First-principles data

Calculations on monoclinic YAuTe2 in Cm with r²SCAN+rVV10 yield an elastic constant (C11) of 54.0 GPa, an elastic constant (C12) of 18.6 GPa, an elastic constant (C13) of 15.2 GPa, an elastic constant (C22) of 77.0 GPa, an elastic constant (C23) of 22.7 GPa and an elastic constant (C33) of 62.3 GPa.